DFT results

Calculations on monoclinic Pt2Ni2V (C2/m) with r2SCAN+SOC yield an orbital magnetic moment of platinum with spins along the b axis of 0.028 μ_B. With r2SCAN+SOC, we obtain for monoclinic Rh5Ni5Co2 (C2/m) an orbital magnetic moment of cobalt with spins along the b axis of 0.080 μ_B. Calculations on hexagonal FeHfSi (P-62m) with r2SCAN+SOC yield an orbital moment per Fe atom (M ∥ c) of 0.063 μ_B. With r2SCAN+SOC, we obtain for cubic CoMg2O4 (Fd-3m) an O orbital moment for magnetization along [110] of 0.002 μ_B and an orbital moment per O atom (M ∥ c) of 0.002 μ_B. With r2SCAN+SOC, we obtain for hexagonal FeZr6P2 (P-62m) a Fe orbital moment for magnetization along [210] of 0.037 μ_B. With r2SCAN+SOC, we obtain for NiPt4Au (P4/mmm) an orbital moment per Au atom (M ∥ c) of -0.001 μ_B and a mL(Au) with spins along the a direction of 0.003 μ_B. Calculations on rhombohedral CrTlNa2Br6 (R3) with r2SCAN+SOC yield an orbital moment per Cr atom (M ∥ c) of 0.010 μ_B and a mL(Cr) with spins along the a direction of 0.012 μ_B. Calculations on hexagonal RuFe3Y2 (P63/mmc) with r2SCAN+SOC yield an orbital moment per Y atom (M ∥ c) of -0.003 μ_B, a mL(Y) with spins along the a direction of -0.004 μ_B and a mL(Ru) with spins along the a direction of 0.015 μ_B.